Calculated properties

r2SCAN+rVV10 gives CsPbDyI₆ (cesium lead dysprosium iodide) in P312 an electron density of states mass of 4.1 m_e, an effective density of conduction states at 300 K of 2e+20 per cm³, a distance to the next conduction band of 0.10 eV, a hole mass of 3.9 m_e, a hole density of states mass of 4.2 m_e and an effective density of valence states at 300 K of 2.2e+20 per cm³.

DFT-r2SCAN predicts that NaGaAs (sodium gallium arsenide) in C2/m has an electron density of states mass of 0.23 m_e, an effective density of conduction states at 300 K of 2.8e+18 per cm³, a distance to the next conduction band of 1.14 eV, a hole mass of 0.54 m_e, a hole density of states mass of 1.1 m_e and an effective density of valence states at 300 K of 3.1e+19 per cm³.